Computed values

formula  space group  case  theory  remark  static ε_r
CuGe2P3  Cc, no. 9  -  r2SCAN meta-GGA  -  17.2
barium disulfide  Immm, no. 71  -  r2SCAN and r2SCAN+rVV10  -  9.5
Ca3SnF2  Cmcm, no. 63  ε_biax = +0.8% in the (001) plane  DFT (PBEsol)  doubtful  24.9
SnCd4Se5  I-4, no. 82  -  DFT (PBEsol)  -  12.7
Na4AuIBrCl  P2/m  -1.6% uniaxial strain along [001]  r2SCAN meta-GGA  -  7.1
Li2RaGeSe4  I-42m  -  r2SCAN+D3(BJ)-ATM  -  9.0
Be3CdSeTe3  R3m  -  DFT (PBEsol)  doubtful  10.1
Ra2SrSe3  Immm, no. 71  -  DFT (PBEsol)  -  14.4
CdAlPSe  R3m, no. 160  lattice parameters set to CdAlAsSe values  DFT (PBEsol)  doubtful  11.5
FrRb2Ag3P2  R-3m, no. 166  -  r2SCAN meta-GGA  -  10.9
Ba3Ho2Cu2PtO10  C2/m  -  r2SCAN and HSE06  -  14.6
Mg2HfO4  C2/m, no. 12  -  r2SCAN meta-GGA  -  13.1